Within r²SCAN, ZrY2O5 in Cmcm is found to have a conventional cell volume (Z = 4) of 500.8 Å³.

Within PET-OMat-S (machine-learned potential), In2SbSe in R-3m is found to have a conventional cell volume (hexagonal axes, Z = 3) of 329.0 Å³.